Calculated properties

## NiCu$_2$GaP$_4$ (Pmn2$_1$)
r2SCAN+rVV10 results
calculated density: 5.22 g/cm^3
E$_{coh}$: 3.94 eV per atom
density of states at the Fermi level: 0.263 per eV per atom

## Ni$_5$B$_3$ (Pnma)
DFT-r2SCAN results
calculated density: 7.78 g/cm^3
signed distance to the hull of all other phases (positive above): 70 meV atom⁻¹
E$_{coh}$: 5.45 eV per atom
density of states at the Fermi level: 0.46 per eV per atom

## FeGa$_2$Al (P4$_2$/m)
DFT-r2SCAN results
calculated density: 5.99 g/cm^3
signed distance to the hull of all other phases (positive above): -5 meV atom⁻¹
E$_{coh}$: 3.63 eV per atom

## MnPt7 (I4/mmm)
DFT-r2SCAN results
calculated density: 19.43 g/cm^3
mean distance to the closest neighbouring atom: 2.755 Å
a-axis length: 3.910 Å
c lattice constant: 15.88 Å
Mn-site bond length averaged over the 12 nearest neighbours: 2.755 Å